Hg2Zn2Se3Te [No. 156] | DFT-PBEsol | volume of the unit cell 215.3 Å³ | number of formula units Z 1
MoCo intermetallic [No. 123] | vdW-DF2 | volume of the unit cell 27.62 Å³ | number of atoms in the cell 2
CrAgAl2 [P4/mmm] | DFT-r2SCAN | volume of the unit cell (Z = 1) 60.32 Å³
La2GeMoO8 [I-4] | LC-ωPBE | volume of the unit cell (24 atoms) 324.4 Å³
B3 magnesium oxide | MACE-MPA-0 (machine-learned potential) | volume of the unit cell (8 atoms) 97.56 Å³
CsSb2Br7 [No. 2] | r2SCAN+rVV10 | volume of the unit cell 705.0 Å³ | number of atoms in the cell 20 | volume per atom 35.25 Å³
Lu6Ga2N [Fm-3m] | DFT-PBEsol | volume of the unit cell 755.7 Å³ | number of formula units Z 4
KRb2Bi intermetallic [No. 216] | DFT-PBE | volume of the unit cell 725.1 Å³ | number of atoms in the cell 16